Simulation summary

[LDA] PdCo₂PtSn₂ (#156) (remark: doubtful): volume of the unit cell = 88.55 Å³, number of atoms in the cell = 6
[r2SCAN-L] PtSiS (Pca21): volume of the unit cell (Z = 4) = 198.7 Å³
[r2SCAN+rVV10] CaGa2O4 (Pmmn): volume of the unit cell (Z = 4) = 325.9 Å³
[r2SCAN+D4] β-strontium cyanamide: volume of the unit cell (hexagonal axes) = 204.6 Å³, number of formula units Z = 3
[r2SCAN] MgTiN₂ (#59): volume of the unit cell (8 atoms) = 96.34 Å³, volume per atom = 12.04 Å³
[r2SCAN] Na₂NiH₆ (#225): volume of the unit cell = 347.8 Å³, number of formula units Z = 4
[LDA] ZnSiN2 (P3m1): volume of the unit cell = 40.85 Å³, number of atoms in the cell = 4
[PET-MAD-S 1.6 (machine-learned potential)] MgAg (#166): volume of the unit cell (hexagonal axes) = 107.8 Å³, number of atoms in the cell = 6